DFT results

Calculations on RbMg4As3 (P4/mmm) with PET-OMat-S (machine-learned potential) yield a conventional cell volume of 212.9 Å³ and a number of atoms in the cell of 8.
With GGA-PBEsol, we obtain for CaSrTi2O6 (P4/mmm) a conventional cell volume of 115.9 Å³ and a number of formula units Z of 1.
Calculations on C8H11N5O4 (P-1) with r2SCAN+rVV10 yield a conventional cell volume (Z = 2) of 491.7 Å³ and a volume per atom of 8.780 Å³.
With HSE06 hybrid DFT, we obtain for HfRh2Zn (Immm) a conventional cell volume (8 atoms) of 121.0 Å³ and a volume per atom of 15.12 Å³.